r2SCAN gives LaCuO3 (R-3c) an entropy of lattice vibrations at 50 K of 7.0 J/(mol K), an entropy of lattice vibrations at 100 K of 28.0 J/(mol K), an entropy of lattice vibrations at 200 K of 73.0 J/(mol K), an entropy of lattice vibrations at 298 K of 110.5 J/(mol K), an entropy of lattice vibrations at 600 K of 188.5 J/(mol K) and an entropy of lattice vibrations at 1000 K of 250.0 J/(mol K).

r²SCAN+U gives Sr2CrO4Cl (Pbcm, #57) an entropy of lattice vibrations at 50 K of 18.4 J/(mol K), an entropy of lattice vibrations at 100 K of 61.6 J/(mol K), an entropy of lattice vibrations at 200 K of 141.6 J/(mol K), an entropy of lattice vibrations at 298 K of 201.6 J/(mol K), an entropy of lattice vibrations at 600 K of 324.0 J/(mol K) and an entropy of lattice vibrations at 1000 K of 421.6 J/(mol K).

r2SCAN predicts that TlSe-type KInS2 (I4/mcm, #140) has an entropy of lattice vibrations at 50 K of 18.8 J/(mol K), an entropy of lattice vibrations at 100 K of 52.0 J/(mol K), an entropy of lattice vibrations at 200 K of 104.8 J/(mol K), an entropy of lattice vibrations at 298 K of 140.8 J/(mol K), an entropy of lattice vibrations at 600 K of 208.0 J/(mol K) and an entropy of lattice vibrations at 1000 K of 258.4 J/(mol K).

r²SCAN+rVV10 gives C2H6AlBr3Te (Pbcm, #57) an entropy of lattice vibrations at 50 K of 65 J/(mol K), an entropy of lattice vibrations at 100 K of 136 J/(mol K), an entropy of lattice vibrations at 200 K of 235 J/(mol K), an entropy of lattice vibrations at 298 K of 306 J/(mol K), an entropy of lattice vibrations at 600 K of 451 J/(mol K) and an entropy of lattice vibrations at 1000 K of 578 J/(mol K).